Simulation summary

According to DFT-PBEsol, NiPt$_3$ (#129) has a cell volume (8 atoms) of 111.2 Å³ and a volume per atom of 13.90 Å³.
At the r²SCAN+rVV10 level, NiMnTe3 (P-3) shows a cell volume of 1584 Å³ and a number of formula units Z of 12.
According to DFT-r2SCAN, ScYPt$_2$ (#38) has a cell volume (Z = 2) of 163.5 Å³.
According to DFT-r2SCAN, W$_2$IrB$_7$ (#187) has a cell volume of 91.20 Å³ and a number of atoms in the cell of 10.
At the DFT-HSE06 level, Mg2ZnCd3Se3Te3 (Cm) shows a cell volume of 725.9 Å³ and a number of atoms in the cell of 24.
At the WC level, Mg3PAs (Pmm2) shows a cell volume (Z = 1) of 113.8 Å³.
According to DFT-r2SCAN, InB$_2$As$_3$ (#44) has a cell volume (Z = 2) of 212.2 Å³ and a volume per atom of 17.68 Å³.
According to GAM, CdHg4Se2Te3 (R3m) has a cell volume (hexagonal axes) of 1099 Å³ and a number of formula units Z of 3.
According to rMS-RPBEl, Mn3P (P6322) (remark: not the ground state) has a cell volume (Z = 2) of 106.7 Å³.
At the MACE-MPA-0 (machine-learned potential) level, Ti$_2$PtAl (#123) shows a cell volume (4 atoms) of 64.08 Å³ and a volume per atom of 16.02 Å³.
According to DFT-r2SCAN, MoZn2 (Fd-3m) has a cell volume (24 atoms) of 328.8 Å³.
According to DFT-r2SCAN, ThHfN$_2$ (#166) has a cell volume (hexagonal axes, Z = 3) of 168.7 Å³.